DFT results

crystal, space group, method, remark, result
SrCaCoMoO6, I-4, HSE06 hybrid DFT, another spin order may be lower, magnetic moment 3.0 μB/formula unit
Ti3GeC2 MAX phase, -, r2SCAN meta-GGA, -, total magnetic moment 0.00 μB per formula unit
sodium manganese bismuth oxide Na3Mn2BiO6, C2, r2SCAN meta-GGA, -, magnetic moment 0.00 μB/formula unit
Ni5Al intermetallic, Pmmn, HSE06 hybrid DFT, another spin order may be lower, magnetic moment 3.10 μB/formula unit
magnesium manganese copper nitride MgMnCu2N, P4/mmm, DFT-LDA, -, total magnetic moment 0.00 μB per formula unit
cadmium zirconium nitride CdZr6N4, Cmcm, GGA-PBEsol, -, magnetic moment 0.00 μB per formula unit
caesium azide, P4/mmm, r2SCAN+rVV10, -, net moment 0.00 μB/formula unit
lithium cobalt gallium oxide LiCo2GaO4, I-42m, PBEsol+SOC, -, net moment per formula unit 0.00 μB
scandium bismuth selenide Sc2BiSe, R-3m, r2SCAN meta-GGA, -, magnetic moment per formula unit 0.00 μB
KSrP, P63/mmc, r2SCAN meta-GGA, -, magnetic moment 0.00 μB per formula unit
TaMnNi3Rh3 intermetallic, Amm2, r2SCAN+rVV10, another spin order may be lower, total magnetic moment 5.67 μB/formula unit
lanthanum cobalt germanide La11Co4Ge6, C2/m, r2SCAN meta-GGA, -, total magnetic moment per formula unit 1.94 μB
cadmium nickel oxide Cd4Ni2O7, Cmce, r2SCAN meta-GGA, another spin order may be lower, total moment μ_tot 2.00 μB per formula unit
Mn2FeOF5, Cm, r2SCAN+rVV10, -, total spin moment 5.00 μB per formula unit
magnesium molybdenum fluoride MgMoF6, P63/mmc, GGA-PBEsol, another spin order may be lower, magnetic moment 1.88 μB/formula unit
LaHoZn2 intermetallic, Fm-3m, r2SCAN meta-GGA, 4f moments left out; the magnetic order is undecided, total spin moment per formula unit 0.4 μB
MoTe2O7, P-1, r2SCAN+rVV10, -, magnetic moment 0.00 μB/formula unit
La3Ni4 intermetallic, Immm, r2SCAN meta-GGA, -, magnetic moment per formula unit 0.00 μB
KNa2Bi intermetallic, Fm-3m, HSEsol, -, total spin moment per formula unit 0.00 μB
rubidium titanium selenide RbTiSe2, C2/c, Hartree-Fock, other calculations of this phase find no net moment, total spin moment 1.0 μB per formula unit
rubidium lutetium niobium oxide Rb3LuNb2O8, P-3m1, r2SCAN meta-GGA, -, net magnetic moment 0.00 μB/formula unit
AgPtO3, Fd-3m, r2SCAN meta-GGA, -, total magnetic moment 1.0 μB per formula unit
scandium zirconium nitride Sc5Zr4N10, P-1, r2SCAN meta-GGA, -, magnetic moment 0.00 μB/formula unit
BaMnPF, P4/nmm, r2SCAN meta-GGA, -, total spin moment 0.00 μB per formula unit
rubidium potassium molybdenum oxide RbKMoO4, C2/m, r2SCAN meta-GGA, -, total moment μ_tot 0.00 μB per formula unit
Cs2NaInBi2 intermetallic, Ibam, r2SCAN+rVV10, -, magnetic moment 0.00 μB per formula unit
gold iridium fluoride AuIrF8, P2/m, GGA-PBE, -, magnetic moment 2.0 μB/formula unit
Ba5RhP, P21/m, r2SCAN+rVV10, -, total spin moment 0.00 μB/formula unit
K2Pd6B3, P-3, r2SCAN meta-GGA, -, magnetic moment 0.00 μB per formula unit
silver cadmium indium sulfide AgCdInS3, Cc, HSE06+D3, -, net magnetic moment 0.00 μB per formula unit
Pt8Al, P-31m, r2SCAN meta-GGA, -, magnetic moment 0.00 μB/formula unit
TaMoFe4 intermetallic, P-3m1, HSE06 hybrid DFT, -, total magnetic moment 10.44 μB/formula unit